Computed values

| compound | space group | method | remark | result |
|---|---|---|---|---|
| tetragonal NaGaS<sub>2</sub> | I4/mcm | r2SCAN | - | unit-cell volume (Z = 4) 349.9 Å³ |
| marcasite-type RuN<sub>2</sub> | - | r2SCAN | - | cell volume 53.86 Å³; number of formula units Z 2 |
| cubic Ta<sub>3</sub>Hg | Pm-3n | HSE06 | - | unit-cell volume (8 atoms) 146.2 Å³ |
| La4CSeS | Imma | PBEsol | - | unit cell volume 785.3 Å³; number of atoms in the cell 28 |
| V2Ni8Ge | C2/m | r2SCAN | - | conventional cell volume (Z = 2) 244.0 Å³ |
| WF3 | R-3c | PBE | doubtful: it relaxed to a cell whose proportions differ from the given one's by over 8% | cell volume (hexagonal axes, 24 atoms) 344.5 Å³ |
| cubic LiMn<sub>3</sub>Te<sub>4</sub> | P-43m | r2SCAN | - | unit cell volume (8 atoms) 248.0 Å³ |
| tetragonal YPt<sub>2</sub>B<sub>2</sub>C | I4/mmm | r2SCAN+SOC | - | unit cell volume (12 atoms) 153.9 Å³; volume per atom 12.82 Å³ |
| tetragonal BiCuMo<sub>2</sub>O<sub>8</sub> | I-4 | r2SCAN | - | cell volume (24 atoms) 300.7 Å³ |
| CaYAuAg | F-43m | r2SCAN | - | unit cell volume (16 atoms) 374.4 Å³; volume per atom 23.40 Å³ |
| triclinic Mn<sub>2</sub>CrO<sub>5</sub> | P-1 | HSE06 | - | conventional cell volume (Z = 2) 158.4 Å³; volume per atom 9.900 Å³ |
| tetragonal TaGa<sub>2</sub>Al | I-4m2 | PBEsol | - | unit cell volume (Z = 2) 124.5 Å³; volume per atom 15.57 Å³ |
| Zr4InN2S | P-6m2 | PBEsol | - | cell volume V 126.4 Å³; number of formula units Z 1; volume per atom 15.80 Å³ |
| rhombohedral CaSnNP | R3m | PBE | - | cell volume V (hexagonal axes) 216.4 Å³; number of formula units Z 3 |
| tetragonal YSn<sub>2</sub>N<sub>3</sub> | I4/mmm | HSE06 | - | unit cell volume 171.1 Å³; number of atoms in the cell 12 |
| ZrAgF6 | Fm-3m | PBEsol | - | unit cell volume (32 atoms) 588.7 Å³; volume per atom 18.40 Å³ |